DFT results

YBiO4 [No. 15] (at 600 K) was studied in r²SCAN, where its cubic forces at classical thermal displacements percent of harmonic equals 22, its four phonon percent of heat carrying phonons scattering equals 11 and its tunnelling percent of conductivity equals 23. perovskite YGaO3 [Pnma] (at 600 K) was studied in r²SCAN, where its cubic forces at classical thermal displacements percent of harmonic equals 20, its four phonon percent of heat carrying phonons scattering equals 10 and its tunnelling percent of conductivity equals 23. sarcopside-type ferrous phosphate (at 300 K) was studied in r2SCAN+U, where its cubic forces at classical thermal displacements percent of harmonic equals 14, its four phonon percent of heat carrying phonons scattering equals 8 and its tunnelling percent of conductivity equals 9. Within r²SCAN, ScSi4B18C [No. 12] (at 300 K) is found to have a cubic forces at classical thermal displacements percent of harmonic of 13, a four phonon percent of heat carrying phonons scattering of 9 and a tunnelling percent of conductivity of 4. SrCa2Te3 [No. 71] (at 600 K) was studied in r2SCAN+rVV10, where its cubic forces at classical thermal displacements percent of harmonic equals 28, its four phonon percent of heat carrying phonons scattering equals 18 and its tunnelling percent of conductivity equals 6. Within r²SCAN, A-type gadolinium oxide (at 300 K) is found to have a cubic forces at classical thermal displacements percent of harmonic of 15, a four phonon percent of heat carrying phonons scattering of 13 and a tunnelling percent of conductivity of 5. Within r2SCAN+rVV10, HfSeS [No. 156] (at 600 K) is found to have a cubic forces at classical thermal displacements percent of harmonic of 24, a four phonon percent of heat carrying phonons scattering of 12 and a tunnelling percent of conductivity of 2. BaGeIrO6 [No. 149] (at 300 K) was studied in r²SCAN, where its cubic forces at classical thermal displacements percent of harmonic equals 14, its four phonon percent of heat carrying phonons scattering equals 6 and its tunnelling percent of conductivity equals 3. Within r2SCAN+rVV10, ZrSnS3 [No. 62] (at 300 K) is found to have a cubic forces at classical thermal displacements percent of harmonic of 18, a four phonon percent of heat carrying phonons scattering of 13 and a tunnelling percent of conductivity of 8. Within r²SCAN, fluorite cadmium fluoride [No. 225] (at 300 K) is found to have a cubic forces at classical thermal displacements percent of harmonic of 22, a four phonon percent of heat carrying phonons scattering of 9 and a tunnelling percent of conductivity of 9. Within r2SCAN+U, Mg2Mn2Ta2O9 [No. 165] (at 300 K) is found to have a cubic forces at classical thermal displacements percent of harmonic of 16, a four phonon percent of heat carrying phonons scattering of 6 and a tunnelling percent of conductivity of 9. Within r²SCAN, AgTaWO6 [No. 146] (at 600 K) is found to have a cubic forces at classical thermal displacements percent of harmonic of 21, a four phonon percent of heat carrying phonons scattering of 18 and a tunnelling percent of conductivity of 30. Cu2MgO4 [No. 88] (at 300 K) was studied in r²SCAN, where its cubic forces at classical thermal displacements percent of harmonic equals 14, its four phonon percent of heat carrying phonons scattering equals 13 and its tunnelling percent of conductivity equals 7. AgCuInGaTe4 [I-4] (at 300 K) was studied in r2SCAN+rVV10, where its cubic forces at classical thermal displacements percent of harmonic equals 22, its four phonon percent of heat carrying phonons scattering equals 21 and its tunnelling percent of conductivity equals 2. MgTiNi2Bi2 [No. 122] (at 600 K) was studied in r²SCAN, where its cubic forces at classical thermal displacements percent of harmonic equals 22, its four phonon percent of heat carrying phonons scattering equals 10 and its tunnelling percent of conductivity equals 6. TiSnNbO6 [No. 163] (at 300 K) was studied in r2SCAN+U, where its cubic forces at classical thermal displacements percent of harmonic equals 17, its four phonon percent of heat carrying phonons scattering equals 3 and its tunnelling percent of conductivity equals 12. Ni2HfGeO6 [No. 146] (at 300 K) was studied in r2SCAN+U, where its cubic forces at classical thermal displacements percent of harmonic equals 14, its four phonon percent of heat carrying phonons scattering equals 3 and its tunnelling percent of conductivity equals 2. Within r2SCAN+U, BiMnO(AsO4) [No. 2] (at 300 K) is found to have a cubic forces at classical thermal displacements percent of harmonic of 16, a four phonon percent of heat carrying phonons scattering of 7 and a tunnelling percent of conductivity of 9. GaAl3P4 [P-43m] (at 600 K) was studied in r²SCAN, where its cubic forces at classical thermal displacements percent of harmonic equals 21, its four phonon percent of heat carrying phonons scattering equals 12 and its tunnelling percent of conductivity equals 1. orthorhombic lithium hexafluoroaluminate (at 300 K) was studied in r²SCAN, where its cubic forces at classical thermal displacements percent of harmonic equals 18, its four phonon percent of heat carrying phonons scattering equals 13 and its tunnelling percent of conductivity equals 38. Li5ReN4 [No. 59] (at 300 K) was studied in r²SCAN, where its cubic forces at classical thermal displacements percent of harmonic equals 17, its four phonon percent of heat carrying phonons scattering equals 4 and its tunnelling percent of conductivity equals 5. Within r2SCAN+rVV10, MgAl2Te4 [No. 82] (at 600 K) is found to have a cubic forces at classical thermal displacements percent of harmonic of 26, a four phonon percent of heat carrying phonons scattering of 16 and a tunnelling percent of conductivity of 3. YMgInS4 [No. 74] (at 300 K) was studied in r²SCAN, where its cubic forces at classical thermal displacements percent of harmonic equals 21, its four phonon percent of heat carrying phonons scattering equals 7 and its tunnelling percent of conductivity equals 3. TiGe2O6 [No. 15] (at 600 K) was studied in r²SCAN, where its cubic forces at classical thermal displacements percent of harmonic equals 21, its four phonon percent of heat carrying phonons scattering equals 40 and its tunnelling percent of conductivity equals 39.